[r2SCAN+SOC] W3ZnCd2Al6 (Fmmm): volume of the conventional unit cell = 753.2 Å³, number of atoms in the cell = 48, volume per atom = 15.69 Å³
[AM05] cuprostibite (dicopper antimonide): volume of the conventional unit cell = 94.48 Å³, number of formula units Z = 2, volume per atom = 15.75 Å³
[r²SCAN] Hf3TaB4 (Pmm2): volume of the conventional unit cell (8 atoms) = 99.52 Å³
[r²SCAN] Zr3Ta3FeGa2 (P-62m): volume of the conventional unit cell (9 atoms) = 163.3 Å³, volume per atom = 18.14 Å³
[r²SCAN] cubic zinc sulfide: volume of the conventional unit cell = 155.6 Å³, number of formula units Z = 4
[SevenNet-l3i5 (machine-learned potential)] chromium phosphide (CrP) (I41md): volume of the conventional unit cell (8 atoms) = 95.75 Å³, volume per atom = 11.97 Å³
[r²SCAN] Sr2Au4In5 (Immm): volume of the conventional unit cell = 533.9 Å³, number of formula units Z = 2
[LDA] tantalum monohydride (TaH) (Cccm): volume of the conventional unit cell (Z = 4) = 78.60 Å³, volume per atom = 9.825 Å³